Cs2MgPb in #63, neutral Cs vacancy defect (VCs), 32-atom host supercell by MS1 → net spin magnetisation per cell 0.995 μ_B, maximum spin magnetic moment on a single atom 0.048 μ_B
KLi3GeO4 in #2 by r2SCAN meta-GGA → rigidity modulus 42.3 GPa, Young's modulus 105 GPa, Poisson's ratio σ 0.24, crystal density 3.19 g/cm3, hydrostatic bulk modulus 67.6 GPa, universal elastic anisotropy (AU) 0.19
La2Bi4Al3Ir3O18 in #147 by r2SCAN meta-GGA → crystal density 9.76 g/cm3, formation energy ΔEcp relative to the most competing phases 121 meV atom⁻¹, atomisation energy per atom 5.33 eV per atom
LiTlTcCl6 in #163 by r²SCAN+rVV10 → CBM effective mass 8.10 m_0